DFT results

1. inverse perovskite BaF3Li, at a pressure of 4 GPa: PBEsol lowest q = 0 optical phonon frequency ν_opt (minus sign if imaginary) 153.1 cm^-1, average κ_L at 300 K 4.094 W m⁻¹ K⁻¹, isotropic average of the lattice thermal conductivity tensor at 300 K in the absence of isotopic disorder 4.108 W m⁻¹ K⁻¹
2. trigonal C3CrTi2 (space group P-3m1, trigonal): r2SCAN crystallographic density D_x 5.28 g cm⁻³, formation energy with respect to competing phases 48 meV/atom, cohesive energy 6.56 eV atom⁻¹, total density of states (TDOS) at E_F 0.25 per eV per atom